First-principles data

Within r2SCAN, RbW3 (space group Fm-3m, No. 225) (remark: doubtful: it includes the strain energy of another functional's geometry) is found to have a ΔH_mix from the Im-3m end members Rb and W of 2149 meV atom⁻¹.